Simulation summary

1. Tm2CdGe2 in P4/mbm: r2SCAN + SOC (remark: The undoped crystal's own electrons and holes change the coefficient by 10 μV/K or more up to 10²¹ per cm³ at 300 K, up to 10²¹ at 600 K and up to 10²¹ at 900 K, and the second set's often at heavier doping and lower temperature too. Those values, of which some even have their sign reversed, hang on the overlap, and on giving electrons and holes the same relaxation time. r2SCAN can close a real gap. In the DFT code and without spin-orbit coupling, HSE06 gives these bands no gap) undoped Seebeck coefficient (300 K) 0 μV/K, undoped Seebeck coefficient (600 K) 3 μV/K, undoped Seebeck coefficient (900 K) 7 μV/K
2. La<sub>2</sub>ZnPdO<sub>6</sub> in #14: r2SCAN + SOC undoped Seebeck coefficient (best conducting, 900 K) -678 μV/K, undoped Seebeck coefficient (second, 900 K) -727 μV/K, undoped Seebeck coefficient (third, 900 K) -699 μV/K
3. Ba7In2Se6F8 in C2/m: r2SCAN + SOC undoped Seebeck coefficient (best conducting, 900 K) -789 μV/K, undoped Seebeck coefficient (second, 900 K) -787 μV/K, undoped Seebeck coefficient (third, 900 K) -164 μV/K
4. BaAg<sub>2</sub>GeSeS<sub>3</sub> in #8: r2SCAN + SOC (remark: The undoped crystal's own electrons and holes change the coefficient by 10 μV/K or more up to 10¹⁸ per cm³ at 900 K, and the second set's often at heavier doping and lower temperature too. Those values hang on the gap, and on giving electrons and holes the same relaxation time. r2SCAN usually makes a gap too narrow. HSE06 gives these bands a gap of 1.44 eV) undoped Seebeck coefficient (best conducting, 600 K) -301 μV/K, undoped Seebeck coefficient (best conducting, 900 K) -214 μV/K, undoped Seebeck coefficient (second, 600 K) -314 μV/K, undoped Seebeck coefficient (second, 900 K) -225 μV/K, undoped Seebeck coefficient (third, 600 K) -368 μV/K, undoped Seebeck coefficient (third, 900 K) -260 μV/K